Formula & Symmetry & Theory & Remark & Net magnetic moment [μB per atom] \\
\hline
TaS$_{2}$ & P6$_{3}$/mmc & LDA & - & 0.00 \\
IrZrHf & Fmmm & r2SCAN+rVV10 & - & 0.00 \\
VTcCl6 & P-31m & r2SCAN+U & - & 0.00 \\
Fe$_{3}$V$_{3}$H & P4/mmm & r2SCAN & - & 0.83 \\
KMo3S6 & P-62m & r2SCAN+rVV10 & the magnetic order is undecided & 0.00 \\
Fe2Co4NiGa3 & R-3m & PBEsol & - & 0.00 \\
Ca$_{2}$BaPN & Cc & PBEsol & - & 0.00 \\
PdNa$_{2}$F$_{6}$ & P321 & r2SCAN & - & 0.00 \\
Zr$_{3}$LiP$_{4}$ & Cmmm & PBEsol & - & 0.00 \\
Rb$_{4}$BrF$_{3}$ & R$\bar{3}$m & r2SCAN & - & 0.00 \\
B$_{3}$N$_{3}$Cl$_{6}$ & R3 & r2SCAN+D4 & - & 0.00 \\
Zn$_{2}$Li$_{3}$SbO$_{6}$ & C2/m & r2SCAN & - & 0.00 \\
InCa$_{2}$N & Cmcm & r2SCAN+rVV10 & - & 0.00 \\
Li$_{2}$GeWO$_{6}$ & R3 & r2SCAN & - & 0.00 \\
LuH$_{3}$ & P6$_{3}$/mmc & r2SCAN+rVV10 & - & 0.00 \\
Dy$_{4}$B$_{7}$N$_{7}$Cl$_{12}$ & P3 & r2SCAN+rVV10 & 4f moments left out & 0.00 \\
YNaTe$_{2}$ & R$\bar{3}$m & r2SCAN & - & 0.00 \\
TaNbS & P4/nmm & optB86b-vdW & - & 0.00 \\
Au$_{3}$Y$_{2}$BaGe$_{3}$ & P$\bar{3}$m1 & PBE & - & 0.00 \\
WO$_{2}$ & P6$_{3}$/mmc & HSE06+D3 & - & 0.00 \\
Co$_{2}$CdO$_{3}$ & I$\bar{4}$m2 & PBE & not the ground state & 1.00 \\
FeNi$_{8}$S$_{8}$ & Fm$\bar{3}$m & r2SCAN & - & 0.00 \\
CrSeI & F$\bar{4}$3m & r2SCAN & - & 1.00 \\
UScO$_{4}$ & P2$_{1}$/c & r2SCAN & - & 0.00 \\